## WAl in No. 63
PET-MAD-S 1.6 (machine-learned potential) results
cell volume V: 121.2 Å³
number of formula units Z: 4

## CaLaIrPt in No. 38
DFT (PBEsol) results
unit cell volume (Z = 2): 181.8 Å³
volume per atom: 22.72 Å³

## AgZn$_2$AlSe$_4$ in No. 121
r2SCAN+rVV10 results
conventional cell volume: 373.4 Å³
number of atoms in the cell: 16

## Tl2VF6 in Fm-3m
r2SCAN meta-GGA results
unit cell volume (36 atoms): 610.9 Å³

## Sr$_4$Pd$_2$Au in No. 8
r2SCAN meta-GGA results
unit cell volume: 892.6 Å³
number of formula units Z: 4

## Cu2SiTe3 in Imm2
PET-OMAD-S (machine-learned potential) results
volume of the unit cell (Z = 2): 307.2 Å³

## Cu₂In₂SeSTe₂ in C2, No. 5
HISS results
unit-cell volume: 422.1 Å³
number of formula units Z: 2

## Au$_5$AgZn in No. 123
PET-OMAD-S (machine-learned potential) results
volume of the conventional unit cell (7 atoms): 120.6 Å³

## Nb$_4$MoN$_3$ in No. 107
r2SCAN meta-GGA results
cell volume V: 197.8 Å³
number of formula units Z: 2

## WSeTe in No. 186
r2SCAN+D3(BJ) results
volume of the conventional unit cell (Z = 2): 137.0 Å³

## SrCd$_2$As$_2$ in No. 164
MACE-MPA-0 (machine-learned potential) results
unit cell volume: 132.3 Å³
number of atoms in the cell: 5
volume per atom: 26.47 Å³

## SrCaBi in No. 139
r2SCAN+rVV10 results
unit cell volume (Z = 4): 426.8 Å³